Calculated properties

Formula  Symmetry  Theory  Result
hexagonal AlNbZrC  P6_3mc, hexagonal  HSEsol+SOC  cell volume V (Z = 2) 123.0 Å³
tetragonal MgBaAsBr  P4/nmm, tetragonal  DFT-r2SCAN  cell volume V 236.1 Å³; number of atoms in the cell 8; volume per atom 29.51 Å³
SnGeS2  Pmn21  r2SCAN+rVV10  cell volume V 181.8 Å³; number of formula units Z 2
orthorhombic Ce2K2S5  Cmce, orthorhombic  r2SCAN+rVV10  cell volume V 898.9 Å³; number of atoms in the cell 36
monoclinic Ti3SeS2  Cm, monoclinic  DFT-PBEsol  cell volume V (Z = 2) 180.5 Å³
rhombohedral SbNi2GaO6  R3, rhombohedral  PBE+U  cell volume V (hexagonal axes) 320.1 Å³; number of formula units Z 3; volume per atom 10.67 Å³
trigonal Mg2BaF6  P-3m1, trigonal  PET-MAD-S 1.6+D3(BJ) (machine-learned potential)  cell volume V (18 atoms) 236.0 Å³
monoclinic Ba4GeBi  C2/c, monoclinic  DFT-r2SCAN  cell volume V (Z = 4) 1093 Å³
rhombohedral InAg3Au  R3m, rhombohedral  DFT-PBEsol  cell volume V (hexagonal axes) 268.2 Å³; number of formula units Z 3; volume per atom 17.88 Å³
chalcopyrite silver gallium disulfide  -  DFT-r2SCAN  cell volume V 344.3 Å³; number of atoms in the cell 16; volume per atom 21.52 Å³
monoclinic ordered Sn0.5Si0.5O2  P2_1, monoclinic  DFT-PBE  cell volume V (12 atoms) 183.6 Å³; volume per atom 15.30 Å³
NaKZnS2  P3m1  BEEF-vdW  cell volume V (Z = 1) 129.0 Å³
rhombohedral Zr3ON  R32, rhombohedral  DFT-r2SCAN  cell volume V (hexagonal axes, 30 atoms) 432.7 Å³
La2AgBiS5  Pnma  DFT-r2SCAN  cell volume V 861.1 Å³; number of formula units Z 4
W (wolfram)  -  GFN1-xTB (tight binding)  cell volume V (2 atoms) 34.16 Å³
Ca2MgP2  Cmc21  r2SCAN+rVV10  cell volume V 466.4 Å³; number of formula units Z 4